Within r2SCAN+U, FeTi$_{2}$O$_{5}$ (Cmcm, No. 63) (calculated at 300 K) is found to have a lattice thermal conductivity κ$_{L}$ of an individual 100 nm crystallite along the a axis of 5.6 W/(m K), an intragranular κ$_{lat}$ along the b axis (grain size 100 nm) of 4.5 W/(m K) and a κ$_{L}$ ∥ c (within one 100 nm grain) of 4.7 W/(m K).
La$_{3}$BeCrS$_{7}$ (P6$_{3}$, No. 173) (calculated at 300 K) was studied in r²SCAN, where its lattice thermal conductivity κ$_{L}$ of an individual 100 nm crystallite along the a axis equals 1.2 W/(m K), its intragranular κ$_{lat}$ along the b axis (grain size 100 nm) equals 1.2 W/(m K) and its κ$_{L}$ ∥ c (within one 100 nm grain) equals 2.5 W/(m K).